First-principles data

rhombohedral Tl3Sb (space group R-3c)
functional: r2SCAN
unit-cell volume (hexagonal axes, 24 atoms): 743.0 Å³